Computed values

With DFT (r2SCAN), we obtain for La2Zr3Zn2 [R3m, rhombohedral] an energy above hull of 98 meV/atom, a cohesive energy of 4.08 eV/atom, a states at Fermi level of 0.64 per eV per atom, an unenhanced Sommerfeld coefficient of 10.50 mJ/(mol K²) and a density of 6.53 g/cm³.

Calculations on CaFeTeO6 [P-31c, trigonal] with r2SCAN+U (remark: Force constants that were fitted to randomly displaced supercells do give a clearly imaginary mode, which these waves may have missed) yield an isochoric heat capacity (50 K) of 21.6 J/(mol K), an isochoric heat capacity (100 K) of 63.0 J/(mol K), an isochoric heat capacity (200 K) of 128.7 J/(mol K), an isochoric heat capacity (298 K) of 166.5 J/(mol K), an isochoric heat capacity (600 K) of 206.1 J/(mol K) and an isochoric heat capacity (1000 K) of 217.8 J/(mol K).

Calculations on Co4Al5Si3 [P-43m, cubic] with DFT (PBEsol) yield a mean linear thermal expansion coefficient at 300 K of 9.182 10⁻⁶/K, a mean Grüneisen parameter at 300 K of 1.512, a heat capacity at constant pressure at 300 K of 272.2 J/(mol K) and an entropy at 298.15 K of 292.8 J/(mol K).

Calculations on Cu2TiSeTe2 [Cmc21] with PBEsol+DMFT yield an electronic heat capacity coefficient γ of 3.522 mJ/(mol K²).

Calculations on CaPdCu4 [P-6m2] with DFT (r2SCAN) yield an energy above hull of 0.0 meV/atom, a cohesive energy of 3.87 eV/atom, a states at Fermi level of 0.30 per eV per atom, an unenhanced Sommerfeld coefficient of 4.20 mJ/(mol K²) and a density of 7.24 g/cm³.

Calculations on Ba3LaInO6 [R-3c, rhombohedral] with DFT (r2SCAN) yield a vibrational entropy (50 K) of 33 J/(mol K), a vibrational entropy (100 K) of 104 J/(mol K), a vibrational entropy (200 K) of 229 J/(mol K), a vibrational entropy (298 K) of 321 J/(mol K), a vibrational entropy (600 K) of 500 J/(mol K) and a vibrational entropy (1000 K) of 638 J/(mol K).

Calculations on Rh2FeGa [Fm-3m] with DFT (r2SCAN) yield an energy above hull of 0.0 meV/atom, a cohesive energy of 5.14 eV/atom, a states at Fermi level of 0.98 per eV per atom, an unenhanced Sommerfeld coefficient of 9.24 mJ/(mol K²) and a density of 10.25 g/cm³.

Calculations on Sr13Mg2 [P-1, triclinic] with DFT (r2SCAN) yield an energy above hull of 30 meV/atom, a cohesive energy of 1.78 eV/atom, a states at Fermi level of 0.82 per eV per atom, an unenhanced Sommerfeld coefficient of 29.1 mJ/(mol K²) and a density of 2.54 g/cm³.

Calculations on Ag3HfF8 [Pm-3m] with DFT (r2SCAN) yield an energy above hull of 63 meV/atom, a cohesive energy of 4.21 eV/atom, a states at Fermi level of 0.70 per eV per atom, an unenhanced Sommerfeld coefficient of 19.7 mJ/(mol K²), a density of 6.75 g/cm³ and a formation energy with spin-orbit coupling of -2.379 eV/atom.

Calculations on BaPdCuSi2 [I-4m2, tetragonal] with DFT (r2SCAN) yield an energy above hull of 119 meV/atom, a cohesive energy of 4.32 eV/atom, a states at Fermi level of 0.51 per eV per atom, an unenhanced Sommerfeld coefficient of 6.05 mJ/(mol K²) and a density of 6.19 g/cm³.

With PBEsol+DMFT, we obtain for Zr8Co2IrPt [P422, tetragonal] (1/1 superlattice) an electronic heat capacity coefficient γ of 38.05 mJ/(mol K²).

With r2SCAN+rVV10, we obtain for C6H8MnO4 [C2/c, monoclinic] a vibrational entropy (50 K) of 21 J/(mol K), a vibrational entropy (100 K) of 63 J/(mol K), a vibrational entropy (200 K) of 144 J/(mol K), a vibrational entropy (298 K) of 211 J/(mol K), a vibrational entropy (600 K) of 382 J/(mol K) and a vibrational entropy (1000 K) of 555 J/(mol K).

Calculations on K3LaTh2Te6 [C2/m, monoclinic] with r2SCAN+rVV10 yield an energy above hull of 34 meV/atom, a cohesive energy of 4.39 eV/atom, a states at Fermi level of 0.59 per eV per atom, an unenhanced Sommerfeld coefficient of 16.6 mJ/(mol K²), a density of 5.63 g/cm³ and a formation energy with spin-orbit coupling of -1.491 eV/atom.

Calculations on ζ-divanadium pentoxide (V2O5) with DFT (r2SCAN) yield a vibrational entropy (100 K) of 29.4 J/(mol K), a vibrational entropy (200 K) of 80.5 J/(mol K), a vibrational entropy (298 K) of 125.3 J/(mol K), a vibrational entropy (600 K) of 224.7 J/(mol K) and a vibrational entropy (1000 K) of 307.3 J/(mol K). In experiments on V2O5 (Pmmn), the standard entropy is 131 J/(mol K) (298 K).

With DFT (r2SCAN), we obtain for La4CuZnRh2O12 [P-1, triclinic] an energy above hull of 3 meV/atom, a cohesive energy of 5.72 eV/atom, a states at Fermi level of 0.22 per eV per atom, an unenhanced Sommerfeld coefficient of 10.2 mJ/(mol K²) and a density of 7.28 g/cm³.

With r2SCAN+U, we obtain for double perovskite Ca2FeTaO6 an isochoric heat capacity (50 K) of 24 J/(mol K), an isochoric heat capacity (100 K) of 80 J/(mol K), an isochoric heat capacity (200 K) of 159 J/(mol K), an isochoric heat capacity (298 K) of 197 J/(mol K), an isochoric heat capacity (600 K) of 233 J/(mol K) and an isochoric heat capacity (1000 K) of 243 J/(mol K).

Calculations on MnFe14Ge [Cmmm, orthorhombic] with DFT (r2SCAN) yield an energy above hull of 37 meV/atom, a cohesive energy of 4.53 eV/atom, a states at Fermi level of 0.64 per eV per atom, an unenhanced Sommerfeld coefficient of 24.2 mJ/(mol K²) and a density of 7.92 g/cm³.

With DFT (r2SCAN), we obtain for Y10Mg3Ru [P6_3/mmc, hexagonal] an energy above hull of 18 meV/atom, a cohesive energy of 3.89 eV/atom, a states at Fermi level of 0.91 per eV per atom, an unenhanced Sommerfeld coefficient of 30.0 mJ/(mol K²) and a density of 4.28 g/cm³.

With DFT (r2SCAN), we obtain for CuGe2As3 [Cc, monoclinic] an energy above hull of 0.0 meV/atom, a cohesive energy of 3.44 eV/atom, a states at Fermi level of 0.03 per eV per atom, an unenhanced Sommerfeld coefficient of 0.42 mJ/(mol K²) and a density of 5.46 g/cm³.

With DFT (r2SCAN), we obtain for trinickel silicide (Ni3Si) [P6_3/mmc, hexagonal] an energy above hull of 31 meV/atom, a cohesive energy of 5.06 eV/atom, a states at Fermi level of 0.49 per eV per atom, an unenhanced Sommerfeld coefficient of 4.60 mJ/(mol K²) and a density of 8.13 g/cm³. Experiment gives Ni3Si (Cu3Au type, Pm-3m) a density of 7.905 g/cm³.

Calculations on In14Ga8Te73Se5 glass with r2SCAN+rVV10 (remark: a learned potential made the glass) yield a vibrational entropy at 300 K of 5.87 k_B per atom and a zero-point energy of 18.5 meV/atom.

With r2SCAN+rVV10, we obtain for ScZrSb2 [R-3m, rhombohedral] an energy above hull of 52 meV/atom, a cohesive energy of 4.88 eV/atom, a states at Fermi level of 0.55 per eV per atom, an unenhanced Sommerfeld coefficient of 5.20 mJ/(mol K²), a density of 6.35 g/cm³ and a formation energy with spin-orbit coupling of -0.932 eV/atom.

Calculations on CsCuMn2I8 [P-3, trigonal] with r2SCAN+U+rVV10 yield an energy above hull of 96 meV/atom, a states at Fermi level of 0.36 per eV per atom, an unenhanced Sommerfeld coefficient of 10.3 mJ/(mol K²), a density of 4.95 g/cm³ and a formation energy with spin-orbit coupling of -0.683 eV/atom.

With DFT (r2SCAN), we obtain for Ca2AgAu3Ga4 [P-4m2, tetragonal] an energy above hull of 15 meV/atom, a cohesive energy of 3.41 eV/atom, a states at Fermi level of 0.39 per eV per atom, an unenhanced Sommerfeld coefficient of 9.3 mJ/(mol K²), a density of 8.68 g/cm³ and a formation energy with spin-orbit coupling of -0.563 eV/atom.

With PBEsol+DMFT, we obtain for VW3CN3 [Pmm2, orthorhombic] an electronic heat capacity coefficient γ of 8.832 mJ/(mol K²).

With DFT (r2SCAN), we obtain for Mn2Pd5Pt5 [C2/m, monoclinic] an energy above hull of 16 meV/atom, a cohesive energy of 4.93 eV/atom, a states at Fermi level of 0.83 per eV per atom, an unenhanced Sommerfeld coefficient of 23.5 mJ/(mol K²), a density of 14.97 g/cm³ and a formation energy with spin-orbit coupling of -0.307 eV/atom.

With DFT (r2SCAN), we obtain for Lu2GeO5 [P2_1/c, monoclinic] an isochoric heat capacity (50 K) of 28.0 J/(mol K), an isochoric heat capacity (100 K) of 69.6 J/(mol K), an isochoric heat capacity (200 K) of 124.0 J/(mol K), an isochoric heat capacity (298 K) of 152.8 J/(mol K), an isochoric heat capacity (600 K) of 184.0 J/(mol K) and an isochoric heat capacity (1000 K) of 193.6 J/(mol K).

Calculations on NbPd5Si [P4/mmm, tetragonal] with PBEsol+DMFT yield an electronic heat capacity coefficient γ of 17.381 mJ/(mol K²).

With PBEsol+DMFT, we obtain for Ni3AgAl4 [R3m, rhombohedral] an electronic heat capacity coefficient γ of 34.520 mJ/(mol K²).

Calculations on low quartz (silicon(IV) oxide) (SiO2) with DFT (PBEsol) yield an entropy at 298.15 K of 44.10 J/(mol K). When SiO2 (P3221) is measured, the standard entropy is 41.4 J/(mol K) (quartz, 298 K, calorimetry).

Calculations on Nb4Mn3Ru [Pmmm, orthorhombic] with DFT (r2SCAN) yield an energy above hull of 84 meV/atom, a cohesive energy of 5.27 eV/atom, a states at Fermi level of 0.36 per eV per atom, an unenhanced Sommerfeld coefficient of 6.72 mJ/(mol K²) and a density of 9.05 g/cm³.

Calculations on CaLa2Ga3 [P4/mmm, tetragonal] with DFT (r2SCAN) yield an energy above hull of 103 meV/atom, a cohesive energy of 3.64 eV/atom, a states at Fermi level of 0.78 per eV per atom, an unenhanced Sommerfeld coefficient of 10.98 mJ/(mol K²) and a density of 5.61 g/cm³.